C15H12Cl2N2O3 (Cc, #9) by r2SCAN+rVV10 → number of electrons in occupied 2p states per N atom 3.3, occupied N 2p band center relative to the valence band maximum -5.49 eV, number of electrons in occupied 3p states per Cl atom 5.1, occupied Cl 3p band center relative to the valence band maximum -3.36 eV